DFT results

monoclinic V$_{2}$O$_{5}$ (vanadium oxide) (space group No. 11) by r²SCAN+U+rVV10 -> theoretical density 3.11 g/cm3, decomposition energy ΔE$_{d}$ (compound minus competing phases) 45 meV atom⁻¹; vs measured: V2O5 (Pmmn): density 3.35 g/cm³ (298 K)
Ag4SbSe5 (space group I4/m) by DFT-r2SCAN -> σ$_{abs}$/V for a small spherical nanoparticle in water at λ = 400–700 nm 19 μm²/μm³, σ$_{abs}$/V for a small spherical nanoparticle in water at λ = 700–1350 nm 12 μm²/μm³
trigonal Ca$_{2}$Pd$_{12}$P$_{7}$ (calcium palladium phosphide) (space group No. 147) by DFT-r2SCAN (remark: metallic, and in good metals electrons carry most of the heat) -> Pugh's ratio B/G 4.20, longitudinal wave velocity 4.84 km s⁻¹, shear-wave speed c$_{s}$ 2.06 km s⁻¹, mean sound velocity v$_{m}$ 2.33 km s⁻¹, Debye temperature (Θ$_{D}$) 277 K, amorphous limit of the lattice thermal conductivity 0.80 W/mK
hexagonal CrSnO$_{2}$ (chromium tin oxide) (space group No. 194), calculated at 300 K by r²SCAN+U (remark: metallic, and in good metals electrons carry most of the heat; the lattice part leaves out scattering by electrons, so may be too high) -> phononic part of the thermal conductivity 26 W/mK, κ$_{lat}$ without phonon-isotope scattering 27 W/mK, polycrystalline lattice thermal conductivity (100 nm grain size) 16 W/mK, lattice thermal diffusivity 11 mm²/s, volumetric heat capacity at constant volume 2.50 MJ/(m³ K), heat-capacity-weighted anharmonic phonon linewidth as a percentage of frequency 2.0
CoCu (space group R-3m), at 10 GPa by DFT-PBEsol -> density of electronic states g(E) within roughly 0.2 eV on either side of the Fermi level 0.979 states/eV per atom, mean carrier speed at the Fermi energy 3.426 10⁵ m/s, spin polarisation in the vicinity of the Fermi level -63.61 %, max. atomic spin moment m$_{s}$ 1.488 μ_B
monoclinic ZrTa$_{3}$SiGe$_{3}$Te$_{4}$ (space group No. 8) by r²SCAN+D3(BJ) -> formation energy per atom -0.46 eV per atom
triclinic Li$_{4}$Cr$_{3}$Sn$_{2}$V$_{3}$O$_{16}$ (space group No. 1) by r²SCAN+U shifted to the HSE06 gap -> static index of refraction (electronic only) 2.12, ε$_{∞}$ 4.49, n at 589 nm 2.32, zero-frequency electronic birefringence Δn(0) 0.182, birefringence value (Δn) at λ = 589 nm 0.468, threshold energy for direct absorption of 1 per micrometer 2.21 eV
amorphous Ge$_{10}$Se$_{76}$S$_{14}$ (at.%) by r²SCAN+rVV10 (remark: a learned potential made the glass; its conductivities tend to be high) -> Cahill-Watson-Pohl minimum thermal conductivity at room temperature 0.24 W/mK, high-T Cahill-Watson-Pohl minimum thermal conductivity 0.24 W/mK, speed of sound (longitudinal) 2.05 km s⁻¹, transverse acoustic velocity 1.10 km s⁻¹
HfSe$_{2}$(0001) (P-3m1) on top of ZnSb(001) (Pbca) by r²SCAN+rVV10 -> work of separation 0.274 J/m^2, minimum interfacial distance 3.59 Å, interface dipole Δ 0.573 eV
tetragonal Cs$_{2}$CdSnO$_{4}$ (cesium cadmium tin oxide) (space group No. 82) by DFT-r2SCAN -> ⟨q$_{Bader}$⟩(Cs) 0.84 e, ⟨q$_{Bader}$⟩(Cd) 1.24 e, ⟨q$_{Bader}$⟩(Sn) 2.32 e, ⟨q$_{Bader}$⟩(O) -1.31 e
zircon-type ZrSiO$_{4}$ by G0W0 with the Bethe-Salpeter equation (from r²SCAN) (remark: estimated for the indirect exciton, with the direct one at 6.52 eV) -> calculated optical bandgap at the G0W0/BSE level 6.23 eV; vs measured: band gap 6.5 eV (body-centred tetragonal, approximate)
monoclinic C$_{14}$H$_{15}$N$_{5}$O$_{6}$ (space group No. 7) by r²SCAN+rVV10 -> energy above hull (E$_{hull}$) 324 meV atom⁻¹, atomization energy per atom 4.84 eV per atom, theoretical density 1.53 g/cm3
dolomite-type CaCo(CO$_{3}$)$_{2}$ by r²SCAN+U -> phonon free energy at 50 K 103 meV atom⁻¹, phonon free energy at 100 K 102 meV atom⁻¹, phonon free energy at 200 K 94 meV atom⁻¹, phonon free energy at 298 K 80 meV atom⁻¹, phonon free energy at 600 K 7 meV atom⁻¹, phonon free energy at 1000 K -139 meV atom⁻¹
Pd7SnP2Te2 (space group I4/mmm) by DFT-r2SCAN -> unscreened Drude plasma energy 4.77 eV, smallest eigenvalue of the unscreened plasma frequency tensor 1.02 eV, ħω of the lowest plasmon 16.18 eV, Q$_{LSP}$ (−ε′/ε″) at 633 nm 0.56, solar absorptance α$_{s}$ (opaque) 33 %, luminous transmittance of a 10 nm thick film 21 %
rhombohedral Rb$_{2}$HgV$_{2}$O$_{7}$ (rubidium mercury vanadium oxide) (space group No. 166) by DFT-r2SCAN -> calculated lowest direct bandgap including spin-orbit interaction 3.47 eV
Al2IrO6 (space group P42/mnm) by DFT-HSE06 -> calculated E$_{g}$^dir 1.12 eV